DFT results

Task: estimate the r²SCAN result for Y3MoN5 (C2/m).
Answer: density 5.39 g cm⁻³, E_compound − E_competing phases 51 meV/atom and cohesive energy of the solid 6.10 eV/atom

Task: estimate the r2SCAN+rVV10 result for a film of tetragonal HfO2(001) on cubic SrSe(100).
Answer: W_sep 0.72 J/m², shortest interatomic distance across the interface 2.48 Å and interface dipole barrier 1.10 eV

Task: estimate the r²SCAN result for In4AuCa5 (P4/mmm).
Answer: average net Bader charge per Ca atom 1.32 e, average net Bader charge per Au atom -1.57 e and average net Bader charge per In atom -1.26 e

Task: estimate the r²SCAN result for Al11Re4 (P-1).
Answer: computed bandgap 0.00 eV

Task: estimate the r²SCAN result for a (10-11)-oriented surface of Ir3Mg13 (R-3c) (outermost layer half a layer of Mg, subsurface Mg, Ir, 3 Mg, Ir, Mg, 2 Mg, Mg, Mg2Ir, Mg and 2 Mg and, on the other side, outermost layer half a layer of Mg, subsurface Mg, Mg2Ir, Mg, 2 Mg, Mg, Ir, 3 Mg, Ir, Mg and 2 Mg).
Answer: mean surface excess energy per unit area 1.09 J/m² and mean tensile surface stress averaged over in-plane directions 0.8 N/m

Task: estimate the r2SCAN+rVV10 result for C2H3O7PU (P2_1/c).
Answer: m_e*[010] 3.5 m_0 and electron effective mass m_e* along the a direction 8.8 m_0

Q: What does r2SCAN+rVV10 give for Cd4Te3Se (P-43m) (for T = 300 K)?
A: The median mean free path of heat-carrying phonons is 90 nm, the κ-weighted median phonon speed is 1.6 km s⁻¹ and the median lifetime of heat-carrying phonons is 65 ps.

Q: What does r2SCAN + spin-orbit coupling give for CB electrons in GaF2 (C2/c)?
A: The largest ratio of power factor to scattering time at 300 K is 3.1 ×10¹⁰ W/(m K² s), the largest ratio of power factor to scattering time at 600 K is 8.7 ×10¹⁰ W/(m K² s) and the largest ratio of power factor to scattering time at 900 K is 16 ×10¹⁰ W/(m K² s).

Q: What does LDA give for TlK3F4 (Pm-3m)?
A: The average electron effective mass is 0.63 m_0.

Q: What does r²SCAN give for Pd2GeSi (Pmc2_1)?
A: The palladium 4d density of states at the Fermi energy per eV per palladium atom is 0.16, the germanium 4s density of states at the Fermi energy per eV per germanium atom is 0.074, the germanium 4p density of states at the Fermi energy per eV per germanium atom is 0.23 and the silicon 3p density of states at the Fermi energy per eV per silicon atom is 0.25.

Task: estimate the r²SCAN result for OsMg2BaH8 (P4_2/mmc).
Answer: average electron effective mass 0.67 m_0

Task: estimate the r2SCAN + spin-orbit coupling result for holes in Ag2ZnO4 (I41/a) (remark: The undoped crystal's own electrons and holes change the coefficient by 10 μV/K or more up to 10¹⁹ per cm³ at 900 K, and the second set's often at heavier doping and lower temperature too. Those values, of which some even have their sign reversed, hang on the gap, and on giving electrons and holes the same relaxation time. r2SCAN usually makes a gap too narrow. HSE06 gives these bands a gap of 2.18 eV).
Answer: S (900 K, doping 1e+18 cm⁻³) -1 μV K⁻¹, S (900 K, doping 1e+19 cm⁻³) 484 μV K⁻¹, S (900 K, doping 1e+20 cm⁻³) 428 μV K⁻¹ and S (900 K, doping 1e+21 cm⁻³) 231 μV K⁻¹